{"formula": "PbC12N4H10Br2", "sg": "P-1, #2", "case": "O substituting for N, on the 2i (0.49, 0.56, 0.47) site", "xc": "r2SCAN+rVV10 with HSE06 band edges", "remark": "further charges may be stable", "(0/+1) level relative to the valence band maximum [eV]": 0.80, "(0/+1) level's depth below the conduction band minimum [eV]": 1.69}
{"formula": "ordered AgInSe0.5S1.5", "sg": "C2, #5", "case": "N substituting for S, 2b position, fractional coordinates 0, 0.25, 0.5", "xc": "DD-RSH-CAM", "(-1/0) level relative to the valence band maximum [eV]": 0.80, "(-1/0) level's depth below the conduction band minimum [eV]": 0.98}
{"formula": "fergusonite YNbO4", "sg": "C2/c", "case": "interstitial Nb", "xc": "HSE", "(+4/+5) level relative to the valence band maximum [eV]": 2.34, "(+4/+5) level's depth below the conduction band minimum [eV]": 2.90, "(+3/+4) level relative to the valence band maximum [eV]": 2.42, "(+3/+4) level's depth below the conduction band minimum [eV]": 2.82, "(+2/+3) level relative to the valence band maximum [eV]": 2.83, "(+2/+3) level's depth below the conduction band minimum [eV]": 2.41}
{"formula": "HgCd3Te4", "sg": "P-43m", "case": "interstitial Te", "xc": "r2SCAN+rVV10 with HSE06 band edges", "(+1/+2) level relative to the valence band maximum [eV]": 0.17, "(+1/+2) level's depth below the conduction band minimum [eV]": 0.95, "(0/+1) level relative to the valence band maximum [eV]": 0.29, "(0/+1) level's depth below the conduction band minimum [eV]": 0.83}